DFT results

According to r2SCAN, SrTiTeO6 (space group P-31c) (at 600 K) has a phonon frequency at which cumulative κ_lat reaches 50% of the total of 63 cm^-1 and a phonon frequency at which cumulative κ_lat reaches 90% of the total of 186 cm^-1.
At the r²SCAN+rVV10 level, Zn4TeSe3 (space group P-43m) (at 300 K) shows a phonon frequency at which cumulative κ_lat reaches 50% of the total of 41 cm^-1 and a phonon frequency at which cumulative κ_lat reaches 90% of the total of 95 cm^-1.
At the r2SCAN level, Rb3V5O14 (space group P31m) (at 300 K) shows a phonon frequency at which cumulative κ_lat reaches 90% of the total of 513 cm^-1.
At the r2SCAN level, Ag2Ga2GeO6 (space group C2/m) (at 300 K) shows a phonon frequency at which cumulative κ_lat reaches 50% of the total of 66 cm^-1 and a phonon frequency at which cumulative κ_lat reaches 90% of the total of 205 cm^-1.
At the r²SCAN+U level, BaCo2V2O8 (space group I41/acd) (at 300 K) shows a phonon frequency at which cumulative κ_lat reaches 50% of the total of 50 cm^-1 and a phonon frequency at which cumulative κ_lat reaches 90% of the total of 187 cm^-1.
According to r2SCAN, BaPtF (space group R-3m) (at 300 K) has a phonon frequency at which cumulative κ_lat reaches 50% of the total of 46 cm^-1 and a phonon frequency at which cumulative κ_lat reaches 90% of the total of 95 cm^-1.
According to r²SCAN+U, Ca2MnTaO6 (space group P2_1/m) (at 600 K) has a phonon frequency at which cumulative κ_lat reaches 50% of the total of 75 cm^-1 and a phonon frequency at which cumulative κ_lat reaches 90% of the total of 361 cm^-1.
At the r2SCAN level, Cu3TaTeSe2S (space group Cm) (at 300 K) shows a phonon frequency at which cumulative κ_lat reaches 50% of the total of 32 cm^-1 and a phonon frequency at which cumulative κ_lat reaches 90% of the total of 61 cm^-1.
According to r2SCAN, NiRuSe4 (space group P2_1/c) (at 300 K) has a phonon frequency at which cumulative κ_lat reaches 50% of the total of 86 cm^-1 and a phonon frequency at which cumulative κ_lat reaches 90% of the total of 150 cm^-1.
At the r²SCAN+rVV10 level, TlLuSe2 (space group R-3m) (at 600 K) shows a phonon frequency at which cumulative κ_lat reaches 50% of the total of 38 cm^-1 and a phonon frequency at which cumulative κ_lat reaches 90% of the total of 145 cm^-1.
At the r²SCAN+rVV10 level, NaLa6OsI12 (space group R-3) (at 300 K) shows a phonon frequency at which cumulative κ_lat reaches 50% of the total of 16 cm^-1 and a phonon frequency at which cumulative κ_lat reaches 90% of the total of 63 cm^-1.
According to r2SCAN, BaSrO2 (space group R-3m) (at 300 K) has a phonon frequency at which cumulative κ_lat reaches 50% of the total of 65 cm^-1 and a phonon frequency at which cumulative κ_lat reaches 90% of the total of 227 cm^-1.
At the r2SCAN level, Zr3SnO8 (space group P-43m) (at 300 K) shows a phonon frequency at which cumulative κ_lat reaches 50% of the total of 102 cm^-1 and a phonon frequency at which cumulative κ_lat reaches 90% of the total of 296 cm^-1.
According to r²SCAN+rVV10, 2H-LaBr2 (space group P63/mmc) (at 600 K) has a phonon frequency at which cumulative κ_lat reaches 50% of the total of 41 cm^-1 and a phonon frequency at which cumulative κ_lat reaches 90% of the total of 86 cm^-1.
According to r²SCAN+U, dichromium pentafluoride (Cr2F5) (space group C2/c) (at 300 K) has a phonon frequency at which cumulative κ_lat reaches 50% of the total of 78 cm^-1 and a phonon frequency at which cumulative κ_lat reaches 90% of the total of 383 cm^-1.
According to r²SCAN+U, MnSbO4 (space group Cmmm) (at 300 K) has a phonon frequency at which cumulative κ_lat reaches 50% of the total of 114 cm^-1 and a phonon frequency at which cumulative κ_lat reaches 90% of the total of 278 cm^-1.
At the r2SCAN level, perovskite-type cadmium metagermanate (at 300 K) shows a phonon frequency at which cumulative κ_lat reaches 50% of the total of 67 cm^-1 and a phonon frequency at which cumulative κ_lat reaches 90% of the total of 251 cm^-1.
According to r2SCAN, strontium metavanadate (SrV2O6) (space group Pnma) (at 300 K) has a phonon frequency at which cumulative κ_lat reaches 50% of the total of 72 cm^-1 and a phonon frequency at which cumulative κ_lat reaches 90% of the total of 380 cm^-1.
According to r²SCAN+rVV10, Tm2MgSe4 (space group Fd-3m) (at 300 K) has a phonon frequency at which cumulative κ_lat reaches 50% of the total of 30 cm^-1 and a phonon frequency at which cumulative κ_lat reaches 90% of the total of 75 cm^-1.
At the r2SCAN level, β-oxovanadium(V) phosphate (at 600 K) shows a phonon frequency at which cumulative κ_lat reaches 50% of the total of 77 cm^-1 and a phonon frequency at which cumulative κ_lat reaches 90% of the total of 413 cm^-1.
According to r²SCAN+rVV10, SrMg2BiSb (space group P3m1) (at 600 K) has a phonon frequency at which cumulative κ_lat reaches 50% of the total of 46 cm^-1 and a phonon frequency at which cumulative κ_lat reaches 90% of the total of 86 cm^-1.
At the r2SCAN level, barium indium niobate (Ba2InNbO6) (space group Fm-3m) (at 300 K) shows a phonon frequency at which cumulative κ_lat reaches 50% of the total of 85 cm^-1 and a phonon frequency at which cumulative κ_lat reaches 90% of the total of 222 cm^-1.
At the r²SCAN+rVV10 level, Pb15TiO17 (space group Pmm2) (at 300 K) shows a phonon frequency at which cumulative κ_lat reaches 50% of the total of 36 cm^-1 and a phonon frequency at which cumulative κ_lat reaches 90% of the total of 169 cm^-1.
At the r2SCAN level, Cu3NbTe2S2 (space group Cmm2) (at 600 K) shows a phonon frequency at which cumulative κ_lat reaches 50% of the total of 40 cm^-1 and a phonon frequency at which cumulative κ_lat reaches 90% of the total of 62 cm^-1.
According to r²SCAN+rVV10, potassium chloropalladite (K2PdCl4) (space group P4/mmm) (at 300 K) has a phonon frequency at which cumulative κ_lat reaches 50% of the total of 37 cm^-1 and a phonon frequency at which cumulative κ_lat reaches 90% of the total of 111 cm^-1.
At the r²SCAN+rVV10 level, Ag2CdSiTe3Se (space group Cm) (at 300 K) shows a phonon frequency at which cumulative κ_lat reaches 50% of the total of 20 cm^-1 and a phonon frequency at which cumulative κ_lat reaches 90% of the total of 78 cm^-1.
At the r2SCAN level, Ba(N3)Cl (space group P21/m) (at 300 K) shows a phonon frequency at which cumulative κ_lat reaches 50% of the total of 46 cm^-1.
According to r²SCAN+rVV10, GaSiAsS (space group P3m1) (at 600 K) has a phonon frequency at which cumulative κ_lat reaches 50% of the total of 71 cm^-1 and a phonon frequency at which cumulative κ_lat reaches 90% of the total of 132 cm^-1.
According to r2SCAN, Li2CeP2 (space group P-3m1) (at 600 K) has a phonon frequency at which cumulative κ_lat reaches 50% of the total of 57 cm^-1 and a phonon frequency at which cumulative κ_lat reaches 90% of the total of 186 cm^-1.
At the r2SCAN level, CaSnB2S6 (space group R-3) (at 600 K) shows a phonon frequency at which cumulative κ_lat reaches 50% of the total of 41 cm^-1 and a phonon frequency at which cumulative κ_lat reaches 90% of the total of 159 cm^-1.
According to r²SCAN+U, fairfieldite (Ca2Mn(PO4)2·2H2O) (at 300 K) has a phonon frequency at which cumulative κ_lat reaches 50% of the total of 76 cm^-1 and a phonon frequency at which cumulative κ_lat reaches 90% of the total of 206 cm^-1.
According to r2SCAN, SrZnAs2O7 (space group P2_1/c) (at 300 K) has a phonon frequency at which cumulative κ_lat reaches 50% of the total of 47 cm^-1 and a phonon frequency at which cumulative κ_lat reaches 90% of the total of 126 cm^-1.